gold cobalt phosphide AuCoP (F-43m, No. 216); SCAN+rVV10; volume of the conventional unit cell (Z = 4): 176.0 Å³; volume per atom: 14.67 Å³
MgCdTe2 (P3m1); PET-MAD-S 1.6+D3(BJ) (machine-learned potential); unit cell volume: 135.3 Å³; number of formula units Z: 1
potassium lanthanum telluride KLa3Te4 (R-3m, No. 166); r2SCAN+rVV10; unit cell volume (hexagonal axes, 24 atoms): 861.4 Å³
ruthenium boride Ru2B3 (P6_3/mmc, No. 194); DFT (LDA); cell volume V (Z = 2): 90.70 Å³; volume per atom: 9.070 Å³
intermetallic ScTiCo4 (F-43m, No. 216); r2SCAN+rVV10; unit cell volume: 295.2 Å³; number of atoms in the cell: 24
cesium barium strontium bromide Cs3BaSr2Br9 (P-3m1, No. 164); r2SCAN+rVV10; cell volume V: 655.9 Å³; number of formula units Z: 1
ScTa2B4C (R-3m); DFT-PBEsol; conventional cell volume (hexagonal axes): 233.3 Å³; number of atoms in the cell: 24
Sr3SiCl2 (Immm, No. 71); HISS; volume of the unit cell (Z = 2): 377.9 Å³
YNi5B2 (Immm); DFT-r2SCAN; unit cell volume (16 atoms): 176.3 Å³
LuLaRu6Si4 (P6/mmm); DFT-r2SCAN; conventional cell volume (12 atoms): 194.4 Å³; volume per atom: 16.20 Å³
SnGeSi2O8 (Imm2, No. 44); DFT-PBEsol; unit-cell volume: 225.0 Å³; number of formula units Z: 2
hexagonal Mn3Ga (P63/mmc); MACE-MPA-0 (machine-learned potential) (remark: not the ground state); unit-cell volume (8 atoms): 99.76 Å³; volume per atom: 12.47 Å³